Simulation summary

| Crystal | Symmetry | Case | Method | Result |
|---|---|---|---|---|
| W2VSi2Ge | Cmmm | on the lattice of Ti2VSi2Ge | r2SCAN meta-GGA | density of states within about 0.2 eV of the Fermi level 0.619 states/eV per atom; Drude plasma energy (mean over directions) 6.614 eV; resistivity times mean free path, ρλ (mean over directions) 7.434 10⁻¹⁶ Ω m² |
| KSbSe2 | #127 | - | LAK | density of states within about 0.2 eV of the Fermi level 0.721 states/eV per atom |
| Bi2EuO4I | #123 | - | DFT (PBEsol) | density of states within about 0.2 eV of the Fermi level 0.719 states/eV per atom; spin polarisation near the Fermi level 99.99 %; largest spin moment on one atom 6.076 μB |
| W2NbZrN4(11-20) slab | #187 | d_slab = 4.4 Å | r2SCAN meta-GGA | density of states within about 0.2 eV of the Fermi level 0.443 states/eV per atom |
| Ni5MgBaP2 | #123 | +1% [110] uniaxial strain, lateral dimensions fixed | mBEEF | density of states within about 0.2 eV of the Fermi level 0.630 states/eV per atom |
| Ga3PBi2 | P3m1 | - | GAM | density of states within about 0.2 eV of the Fermi level 0.163 states/eV per atom |
| Ga3Al2N3P2 | R3m | - | r2SCAN meta-GGA | density of states within about 0.2 eV of the Fermi level 0.055 states/eV per atom |
| CoOBr | #59 | - | DFT-LDA | density of states within about 0.2 eV of the Fermi level 0.440 states/eV per atom |